Calculated properties

| Formula | Space group | System | Functional | Remark | Result | experimental value |
|---|---|---|---|---|---|---|
| Mn5NiSi6 | P21 | double counting: fixed, bands: r2scan, kelvin: 600 | r2SCAN+DMFT at 600 K with a fixed double counting | - | magnetic-ion contribution to the states at the poorer edge of the DMFT gap (0 if there is no gap or a wide band sets it) 0.00 %; electronic heat capacity coefficient by DMFT 48 mJ/(mol K²) | - |
| orthorhombic CoSiPt$_4$ | Cmmm, orthorhombic | - | PBEsol+DMFT | - | Sommerfeld coefficient 33.072 mJ/(mol K²) | - |
| hexagonal intermetallic Hf$_2$Nb$_2$Al$_3$ | P6/mmm, hexagonal | on the lattice of Hf2Zr2Al3 | PBEsol+DMFT | - | Sommerfeld coefficient 17.766 mJ/(mol K²) | - |
| melt-quenched amorphous Sn–Ga–Zn–In–O (17.9 at.% Sn, 9.5 at.% Ga, 8.8 at.% Zn, 1.9 at.% In and 61.8 at.% O) | - | - | r2SCAN+rVV10 | a learned potential made the glass | S$_{vib}$ at T = 300 K 2.44 k_B per atom; zero-point energy 67.0 meV/atom | - |
| tetragonal intermetallic Y$_4$Mg$_3$Rh | P4/mmm, tetragonal | - | r2SCAN | - | formation energy relative to the convex hull 34 meV/atom; atomization energy per atom 3.67 eV per atom; density of states at the Fermi energy 0.78 per eV per atom; unrenormalised electronic heat capacity coefficient 14.80 mJ/(mol K²); D$_{calc}$ 4.32 g/cc | - |
| trigonal PbAlIO$_6$ | P312, trigonal | - | r2SCAN | - | phonon entropy S$_{ph}$(50 K) 18.9 J/(mol K); phonon entropy S$_{ph}$(100 K) 51.3 J/(mol K); phonon entropy S$_{ph}$(200 K) 115.2 J/(mol K); phonon entropy S$_{ph}$(298 K) 171.9 J/(mol K); phonon entropy S$_{ph}$(600 K) 301.5 J/(mol K); phonon entropy S$_{ph}$(1000 K) 409.5 J/(mol K) | - |
| cubic intermetallic SrCaInSn | F-43m, cubic | - | r2SCAN | - | formation energy relative to the convex hull 126 meV/atom; atomization energy per atom 2.98 eV per atom; density of states at the Fermi energy 0.59 per eV per atom; unrenormalised electronic heat capacity coefficient 5.56 mJ/(mol K²); D$_{calc}$ 4.87 g/cc; formation energy with SOC -0.602 eV per atom | - |
| monoclinic CsPuIrO$_6$ (cesium plutonium iridium oxide) | C2/m, monoclinic | - | r2SCAN | - | formation energy relative to the convex hull 47 meV/atom; atomization energy per atom 5.00 eV per atom; density of states at the Fermi energy 0.17 per eV per atom; unrenormalised electronic heat capacity coefficient 3.60 mJ/(mol K²); D$_{calc}$ 7.50 g/cc; formation energy with SOC -1.956 eV per atom | - |
| tetragonal intermetallic ScCuIn$_5$ | P4/mmm, tetragonal | - | r2SCAN | - | formation energy relative to the convex hull 40 meV/atom; atomization energy per atom 3.07 eV per atom; density of states at the Fermi energy 0.38 per eV per atom; unrenormalised electronic heat capacity coefficient 6.16 mJ/(mol K²); D$_{calc}$ 7.34 g/cc | - |
| Ti5In4 | - | (110) film, about 7 Å thick, with Al for the outermost In | PBEsol+DMFT | - | Sommerfeld coefficient 47.754 mJ/(mol K²) | - |
| BaPtGa3 | I4mm | - | r2SCAN | - | formation energy relative to the convex hull 8 meV/atom; atomization energy per atom 3.95 eV per atom; density of states at the Fermi energy 0.46 per eV per atom; unrenormalised electronic heat capacity coefficient 5.35 mJ/(mol K²); D$_{calc}$ 8.24 g/cc; formation energy with SOC -0.695 eV per atom | - |
| hexagonal ZrNb$_2$B$_6$ (zirconium niobium boride) | P6/mmm, hexagonal | - | r2SCAN | - | formation energy relative to the convex hull 8 meV/atom; atomization energy per atom 7.04 eV per atom; density of states at the Fermi energy 0.25 per eV per atom; unrenormalised electronic heat capacity coefficient 5.40 mJ/(mol K²); D$_{calc}$ 6.60 g/cc | - |
| tetragonal BaFe$_8$As$_4$ (barium iron arsenide) | I4/m, tetragonal | - | r2SCAN | - | formation energy relative to the convex hull 35 meV/atom; atomization energy per atom 4.18 eV per atom; density of states at the Fermi energy 0.44 per eV per atom; unrenormalised electronic heat capacity coefficient 13.4 mJ/(mol K²); D$_{calc}$ 6.91 g/cc | - |
| tetragonal BaLa$_2$In$_2$O$_7$ (barium lanthanum indium oxide) | P4$_2$/mnm, tetragonal | - | r2SCAN | - | phonon entropy S$_{ph}$(50 K) 29 J/(mol K); phonon entropy S$_{ph}$(100 K) 95 J/(mol K); phonon entropy S$_{ph}$(200 K) 220 J/(mol K); phonon entropy S$_{ph}$(298 K) 316 J/(mol K); phonon entropy S$_{ph}$(600 K) 506 J/(mol K); phonon entropy S$_{ph}$(1000 K) 655 J/(mol K) | - |
| tetragonal intermetallic Zr$_2$Pd$_2$GaBi | I-42d, tetragonal | - | r2SCAN | - | phonon entropy S$_{ph}$(50 K) 21.6 J/(mol K); phonon entropy S$_{ph}$(100 K) 74.4 J/(mol K); phonon entropy S$_{ph}$(200 K) 159.0 J/(mol K); phonon entropy S$_{ph}$(298 K) 214.2 J/(mol K); phonon entropy S$_{ph}$(600 K) 316.8 J/(mol K); phonon entropy S$_{ph}$(1000 K) 392.4 J/(mol K) | - |
| rhombohedral Zr$_2$AlN (zirconium aluminum nitride) | R-3m, rhombohedral | - | r2SCAN | - | formation energy relative to the convex hull 112 meV/atom; atomization energy per atom 6.09 eV per atom; density of states at the Fermi energy 0.36 per eV per atom; unrenormalised electronic heat capacity coefficient 3.36 mJ/(mol K²); D$_{calc}$ 5.65 g/cc | - |
| hexagonal Ni$_6$BP$_2$ | P-62m, hexagonal | - | r2SCAN | - | formation energy relative to the convex hull 0.0 meV/atom; atomization energy per atom 5.01 eV per atom; density of states at the Fermi energy 0.22 per eV per atom; unrenormalised electronic heat capacity coefficient 4.59 mJ/(mol K²); D$_{calc}$ 7.86 g/cc | - |
| Co3Ni | Pmmn | - | PBEsol+DMFT | - | Sommerfeld coefficient 73.88 mJ/(mol K²) | - |
| melt-quenched amorphous Al–Si–O–N (18.5 at.% Al, 18.5 at.% Si, 59.2 at.% O and 3.8 at.% N) | - | - | r2SCAN+rVV10 | a learned potential made the glass | S$_{vib}$ at T = 300 K 1.61 k_B per atom; zero-point energy 98.7 meV/atom | - |
| orthorhombic intermetallic VIr$_2$Pd | Ama2, orthorhombic | - | r2SCAN | - | formation energy relative to the convex hull 84 meV/atom; atomization energy per atom 6.13 eV per atom; density of states at the Fermi energy 0.69 per eV per atom; unrenormalised electronic heat capacity coefficient 6.52 mJ/(mol K²); D$_{calc}$ 16.17 g/cc; formation energy with SOC -0.378 eV per atom | - |
| tetragonal intermetallic FeAgAl$_2$ | P4/mmm, tetragonal | - | r2SCAN | - | formation energy relative to the convex hull 41 meV/atom; atomization energy per atom 3.83 eV per atom; density of states at the Fermi energy 0.30 per eV per atom; unrenormalised electronic heat capacity coefficient 2.84 mJ/(mol K²); D$_{calc}$ 6.46 g/cc | - |
| rock-salt NaF | Fm-3m | - | r2SCAN, harmonic, at constant volume | - | constant-volume heat capacity at 298 K (r2SCAN, harmonic approximation) 44.6 J/(mol K) | heat capacity = 45.6 J/(mol K) (291 K) |
| tetragonal intermetallic YCdGa$_3$ | I-4m2, tetragonal | element: Y | a learned potential, harmonic, on a structure that the potential relaxed and DFT didn't | - | upper-to-lower edge frequency ratio of the lowest phonon band gap (machine-learning potential, 1 if no gap) 1.33; MLIP zero-point energy E$_{ZPE}$ 23.3 meV/atom; S$_{vib}$ (298 K, MLIP) 206.0 J/(mol K); MLIP-predicted mean yttrium phonon frequency 100 cm-1; one-dimensional root-mean-square displacement of yttrium at 298 K (MLIP) 0.116 angstrom | - |
| Sr6YMn(BO3)6 | P-1 | - | r2SCAN+U | - | phonon entropy S$_{ph}$(50 K) 38 J/(mol K); phonon entropy S$_{ph}$(100 K) 160 J/(mol K); phonon entropy S$_{ph}$(200 K) 403 J/(mol K); phonon entropy S$_{ph}$(298 K) 602 J/(mol K); phonon entropy S$_{ph}$(600 K) 1037 J/(mol K); phonon entropy S$_{ph}$(1000 K) 1405 J/(mol K) | - |
| orthorhombic intermetallic LaCo | Cmcm, orthorhombic | - | PBEsol+DMFT | - | Sommerfeld coefficient 19.750 mJ/(mol K²) | - |
| Ta2W2MoN5 | P3m1 | +0.8% uniaxial strain along [0001] | PBEsol+DMFT | - | Sommerfeld coefficient 10.59 mJ/(mol K²) | - |
| rhombohedral MoVS$_4$ (molybdenum vanadium sulfide) | R3m, rhombohedral | - | PBEsol+DMFT | - | Sommerfeld coefficient 11.118 mJ/(mol K²) | - |
| pyrite-type MgO$_2$ | - | - | r2SCAN, harmonic, at constant volume | - | constant-volume heat capacity at 298 K (r2SCAN, harmonic approximation) 53.1 J/(mol K) | - |
| tetragonal intermetallic MoRh$_8$ | I4/mmm, tetragonal | -2% biaxial strain in the (001) plane | PBEsol+DMFT | - | Sommerfeld coefficient 27.918 mJ/(mol K²) | - |
| SrMg2GaSi | I4mm | - | r2SCAN | - | formation energy relative to the convex hull 0.0 meV/atom; atomization energy per atom 2.95 eV per atom; density of states at the Fermi energy 0.25 per eV per atom; unrenormalised electronic heat capacity coefficient 3.00 mJ/(mol K²); D$_{calc}$ 3.35 g/cc | - |
| Ti2SSe3 | Pm | - | PBEsol+DMFT | - | Sommerfeld coefficient 2.526 mJ/(mol K²) | - |
| rhombohedral Ni$_4$Be$_3$Si (nickel beryllium silicide) | R-3m, rhombohedral | - | r2SCAN | - | formation energy relative to the convex hull 8 meV/atom; atomization energy per atom 4.82 eV per atom; density of states at the Fermi energy 0.52 per eV per atom; unrenormalised electronic heat capacity coefficient 9.84 mJ/(mol K²); D$_{calc}$ 6.49 g/cc | - |